DFT results

Calculations on scheelite-type lithium ytterbium tetrafluoride with r2SCAN meta-GGA yield a unit cell volume (24 atoms) of 277.7 Å³.